When P4/mmm TiAl(001) on Fm-3m CrN(100) is calculated with r²SCAN+rVV10, the shortest distance across is 2.03 Å and the interface dipole is 1.06 eV.
We ran a dielectric-dependent hybrid + SOC on the junction between SrZrO3 and KNbO3 on SrZrO3(001) and found that its hole barrier from the first layer into the second is -0.808 eV, its calculated first layer's gap is 5.925 eV and its calculated second layer's gap is 2.672 eV.
We ran optB86b-vdW on HgCa3O (Pm-3m) and found that its calculated band gap is 0.00 eV.
We ran r²SCAN+U on Co3La4O10 (P21/c) and found that its nearest neighbours (Co–O) is 1.91 Å and its nearest neighbours (La–O) is 2.37 Å.
When 1T-silicon ditelluride ((0001) biaxial strain, ε∥ = +2.4%, ε⊥ = 0) is calculated with LDA, the lowest optical phonon at the zone centre (negative if imaginary) is 81.39 cm⁻¹.
We ran r2SCAN on ScPt9Al2 (P4/mmm) and found that its mean interband ε2 from 800 to 2500 nm is 32.
When CB electrons in TaSr3LiO6 (R-3c) is calculated with HSE06 + SOC, the Seebeck coefficient at 900 K (doping 1e+18 per cm³) is -748 μV/K, the Seebeck coefficient at 900 K (doping 1e+19 per cm³) is -550 μV/K, the Seebeck coefficient at 900 K (doping 1e+20 per cm³) is -352 μV/K and the Seebeck coefficient at 900 K (doping 1e+21 per cm³) is -155 μV/K.
When zinc-blende SiGe (F-43m) (+1.2% biaxial strain parallel to (110)) is calculated with r2SCAN, the lowest optical phonon at the zone centre (negative if imaginary) is 403.4 cm⁻¹, the mean lattice thermal conductivity at 300 K is 120.0 W/(m K) and the mean lattice thermal conductivity at 300 K with a single isotope of each element is 181.7 W/(m K).
When Pm-3m LaSn3(100) deposited on R-3c Cr2O3(10-11) is calculated with r²SCAN+rVV10, the shortest distance across is 2.30 Å and the interface dipole is -1.42 eV.
We ran PET-OMAD-S (machine-learned potential) on SnInSb (F-43m) (remark: without LO-TO splitting) and found that its top optical phonon is 106 cm-1.
We ran r²SCAN+rVV10 on C2/c Ta2O5(111) deposited on Pca21 HfO2(100), lattice match 2 and found that its work of separation is 1.76 J/m², its shortest distance across is 2.05 Å and its interface dipole is 0.195 eV.
We ran r2SCAN on Cu2Ni9V (P4/mmm) and found that its magnetisation is 0.31 T and its spin polarisation at Fermi level is -55 %.
When I-42d CuGaSe2(110) deposited on F-43m YNiSb(110) is calculated with r²SCAN+rVV10, the work of separation is 1.31 J/m², the shortest distance across is 2.28 Å and the interface dipole is 1.20 eV.
We ran r²SCAN+rVV10 on La4SbSeS2 (P2/m) and found that its mean interband ε2 from 800 to 2500 nm is 19.
We ran r2SCAN on Ni5Sn (C2/m) (remark: metallic, and in good metals electrons carry most of the heat) and found that its bulk over shear modulus is 2.66, its longitudinal sound speed is 5.43 km/s, its transverse sound speed is 2.72 km/s, its mean sound speed is 3.05 km/s, its Debye temperature is 397 K and its minimum lattice thermal conductivity is 1.2 W/(m K).
When the H interstitial in AcCl3 (actinium trichloride) (P63/m) is calculated with HSE06, the transition level above valence band (+1/-1) is 3.95 eV and the transition level below conduction band (+1/-1) is 2.43 eV.